Calculations on MgSc₂YO (P4/mmm, no. 123) with r2SCAN meta-GGA yield an elastic constant (C11) of 134 GPa, an elastic constant (C12) of 67.4 GPa, an elastic constant (C13) of 45.3 GPa, an elastic constant (C33) of 163 GPa, an elastic constant (C44) of 64.8 GPa and an elastic constant (C66) of 79.2 GPa.
With r2SCAN meta-GGA, we obtain for Ga₃Au₈La₃ (C2/m, no. 12) a shear modulus of 30.1 GPa, a Young's modulus of 81.8 GPa, a Poisson ratio of 0.36, a density of 12.3 g/cm³, a hydrostatic bulk modulus of 96.0 GPa and a universal anisotropy index of 0.32.
Calculations on a nitrogen-for-oxygen substitution (next to 3 Ir) in Ir₃TiO₈ (R3̄, no. 148) (1 out of 16) with DFT (PBEsol) yield a density of states within about 0.4 eV of the Fermi level of 0.404 states/eV per atom.
Calculations on IrV₃Hf₂ (R3̄m, no. 166) with r2SCAN meta-GGA yield a states at Fermi level with spin-orbit coupling of 0.43 per eV per atom and a cohesive energy with spin-orbit coupling of 5.92 eV/atom.
Calculations on WZ gallium monoarsenide (ε_biax = -3% in the (112̄0) plane) with PET-OMAD-S+D3(BJ) (machine-learned potential) yield a lowest optical phonon at the zone centre (negative if imaginary) of 45.29 cm⁻¹.
With GW (G0W0 from r²SCAN), we obtain for ZnAl2Se4 (R-3m) a computed band gap of 2.21 eV. As measured, ZnAl2Se4 (I-4) has a band gap of 3.5 eV (single crystal, 298 K).
With r2SCAN meta-GGA, we obtain for Cu₃NiCa₂Sb₄ (P4̄m2, no. 115) an interband ε2 (0.5 eV) of 86, an interband ε2 (0.75 eV) of 45, an interband ε2 (1 eV) of 19, an interband ε2 (1.25 eV) of 8.1, an interband ε2 (1.5 eV) of 6.0 and an interband ε2 (2 eV) of 9.2.
Calculations on AgPtMg₂ (Pmmm, no. 47) with r2SCAN meta-GGA yield a resistivity times mean free path along worst axis of 11.8 ×10⁻¹⁶ Ω m².